Calculated properties

Crystal; Symmetry; Theory; Result
ZnSb2; I41/amd; r²SCAN+rVV10; "unit cell volume (12 atoms) 358.7 Å³; volume per atom 29.89 Å³"
Al8HgCu3; Pm-3m; r²SCAN; "unit cell volume 200.7 Å³; number of atoms in the cell 12"
indium(III) phosphide; -; r²SCAN; "unit cell volume (8 atoms) 205.9 Å³; volume per atom 25.74 Å³"
Ga3InSb3As; P63mc; r²SCAN+rVV10; "unit cell volume (16 atoms) 453.0 Å³; volume per atom 28.31 Å³"
TiHfSe3; P21/m; GGA-PBEsol; "unit cell volume 205.8 Å³; number of formula units Z 2"
Pd2Ag6Ru; Immm; r²SCAN; unit cell volume (Z = 2) 297.4 Å³
ZnPt3La4; Pmm2; r²SCAN; "unit cell volume (8 atoms) 206.8 Å³; volume per atom 25.85 Å³"
Y2Rh2Cu; Immm; r²SCAN; unit cell volume (Z = 2) 192.6 Å³
MoSeS; P3m1; r²SCAN+D4; unit cell volume (12 atoms) 233.5 Å³
metallic rhodium; -; rSCAN; "unit cell volume 54.94 Å³; number of atoms in the cell 4"
AuK5I4; I4/mmm; SevenNet-l3i5+D3(BJ) (machine-learned potential); unit cell volume (Z = 2) 837.9 Å³
B5CN4; Immm; r²SCAN; "unit cell volume (Z = 4) 384.0 Å³; volume per atom 9.600 Å³"
BiPd6Pb; P4/mmm; rMS-RPBEl; "unit cell volume (Z = 1) 135.4 Å³; volume per atom 16.92 Å³"
L12 SnPd3; -; DFT-LDA; "unit cell volume 61.08 Å³; number of formula units Z 1"
Co3In; Cmcm; r²SCAN; "unit cell volume (32 atoms) 474.6 Å³; volume per atom 14.83 Å³"
In4GeO8; C2/m; GGA-PBEsol; unit cell volume (Z = 2) 345.0 Å³
Ca3Co2O7; Cmc21; r²SCAN; "unit cell volume 517.4 Å³; number of formula units Z 4; volume per atom 10.78 Å³"
Na6MgCH4I8; Pmm2; r²SCAN; unit cell volume (Z = 1) 578.8 Å³
Mo2VTlK4O12; P-1; r²SCAN; unit cell volume (Z = 2) 709.2 Å³
Co3SeSn2O; R3m; GGA-PBEsol; "unit cell volume (hexagonal axes) 306.4 Å³; number of atoms in the cell 21"
Sn2PdBa; Cmcm; PET-MAD-S 1.6 (machine-learned potential); unit cell volume (16 atoms) 445.3 Å³
SrNaP; P-62m; r²SCAN; "unit cell volume 227.5 Å³; number of atoms in the cell 9"
silver gallium diselenide; P3m1; MS-PBEl; unit cell volume (4 atoms) 103.4 Å³
PuMgAgCl6; P-31c; r²SCAN+U; "unit cell volume 464.0 Å³; number of formula units Z 2"